Simulation summary

Task: estimate the GGA-PBE result for Lu₂Cr₄Si₃P₂ (Ibam).
Answer: volume of the unit cell 620.0 Å³ and number of formula units Z 4

Task: estimate the GGA-PBEsol result for MgPd6In (P4/mmm).
Answer: cell volume V 122.2 Å³ and number of formula units Z 1

Q: What does r²SCAN give for ScPdZn2 (Fm-3m)?
A: The unit cell volume is 247.2 Å³, the number of atoms in the cell is 16 and the volume per atom is 15.45 Å³.

Task: estimate the GGA-PBEsol result for SnSiO₄ (P2₁2₁2).
Answer: unit cell volume 116.9 Å³, number of atoms in the cell 12 and volume per atom 9.741 Å³